DFT results

formula & space group & theory & result \\
\hline
Co6Ag2FeNi & Amm2 & r2SCAN & unit-cell volume (Z = 2) 252.0 Å³ \\
ScAuPtZn & F$\bar{4}$3m & r2SCAN & unit-cell volume (16 atoms) 265.9 Å³ \\
Tl$_{6}$Si$_{2}$O$_{7}$ & P$\bar{3}$ & r2SCAN & unit-cell volume 650.4 Å³; number of formula units Z 2 \\
Rb$_{3}$GaH$_{6}$ & Fm$\bar{3}$m & PBEsol & unit-cell volume 669.9 Å³; number of formula units Z 4 \\
monoclinic Gd$_{2}$MoO$_{6}$ & - & r2SCAN+U+rVV10 & unit-cell volume (Z = 8) 938.9 Å³ \\
ordered Sn$_{0.4}$Ge$_{0.6}$ & R3m & PBEsol & unit-cell volume (hexagonal axes) 824.4 Å³; number of atoms in the cell 30 \\
Ag2In & P63/mmc & PET-OMat-S (machine-learned potential) & unit-cell volume (6 atoms) 118.9 Å³ \\
Ti$_{5}$NbRu$_{6}$ & Immm & PET-MAD-S 1.6 (machine-learned potential) & unit-cell volume 356.1 Å³; number of formula units Z 2 \\
In$_{2}$Rh$_{2}$O$_{7}$ & Fd$\bar{3}$m & r2SCAN & unit-cell volume 984.7 Å³; number of formula units Z 8 \\
YMnAs$_{2}$ & P2$_{1}$/m & r2SCAN & unit-cell volume (Z = 2) 157.7 Å³; volume per atom 19.71 Å³ \\
Ag2HgSnTe4 & I-42m & r2SCAN+rVV10 & unit-cell volume 533.1 Å³; number of atoms in the cell 16 \\
Co$_{3}$Ni$_{4}$Sn$_{4}$ & P3m1 & PBEsol & unit-cell volume (11 atoms) 154.7 Å³; volume per atom 14.07 Å³ \\
GaAsSiTe & P3m1 & r2SCAN+D3(BJ) & unit-cell volume (Z = 1) 104.7 Å³ \\
Pa$_{2}$TcCu & Fm$\bar{3}$m & r2SCAN & unit-cell volume (Z = 4) 317.8 Å³ \\
BeIn$_{5}$O$_{8}$ & F$\bar{4}$3m & MACE-MPA-0 (machine-learned potential) & unit-cell volume (56 atoms) 725.4 Å³ \\
Zr$_{4}$InN$_{2}$S & P$\bar{6}$m2 & PBEsol & unit-cell volume 126.4 Å³; number of formula units Z 1; volume per atom 15.80 Å³ \\
Li3B2O4F & Amm2 & r2SCAN & unit-cell volume (20 atoms) 181.4 Å³ \\
GaSeF & P6$_{3}$mc & HSE06 & unit-cell volume (Z = 2) 95.35 Å³; volume per atom 15.89 Å³ \\
ordered LiTa$_{0.5}$Nb$_{0.5}$O$_{3}$ & C2 & SevenNet-0 (machine-learned potential) & unit-cell volume (20 atoms) 249.4 Å³ \\
platinum silicide & Pm$\bar{3}$m & MACE-MPA-0 (machine-learned potential) & unit-cell volume 28.94 Å³; number of formula units Z 1; volume per atom 14.47 Å³ \\
half-Heusler MnPtSn & F$\bar{4}$3m & r2SCAN & unit-cell volume (12 atoms) 238.6 Å³; volume per atom 19.88 Å³ \\
BaSeS & P4/mmm & r2SCAN+rVV10 & unit-cell volume (Z = 2) 181.9 Å³ \\
V$_{6}$SnGe & Pm$\bar{3}$ & PET-OMat-S (machine-learned potential) & unit-cell volume 115.4 Å³; number of formula units Z 1 \\
LaCu$_{3}$Zn$_{2}$ & P6/mmm & r2SCAN & unit-cell volume (6 atoms) 98.88 Å³ \\
Ti$_{2}$Nb$_{3}$Tc & P4/mmm & r2SCAN & unit-cell volume (Z = 1) 100.7 Å³ \\
Y$_{2}$Co$_{3}$Ge$_{4}$ & Cmce & r2SCAN & unit-cell volume (36 atoms) 573.1 Å³; volume per atom 15.92 Å³ \\
ordered MgLaAuSi$_{1.5}$Ge$_{0.5}$ & C2 & HISS & unit-cell volume (20 atoms) 401.1 Å³; volume per atom 20.06 Å³ \\
LiCuO2 & C2/m & r2SCANh & unit-cell volume 73.44 Å³; number of atoms in the cell 8 \\
La(OH)Se·2H$_{2}$O & Amm2 & r2SCAN+rVV10 & unit-cell volume 242.0 Å³; number of atoms in the cell 20 \\
NiAl & Pmmn & BEEF-vdW & unit-cell volume 50.59 Å³; number of atoms in the cell 4 \\
MgZrIrIn & F$\bar{4}$3m & MS2 & unit-cell volume (Z = 4) 283.2 Å³ \\
K$_{2}$PuCl$_{6}$ & C2/m & PBEsol & unit-cell volume (Z = 2) 540.2 Å³ \\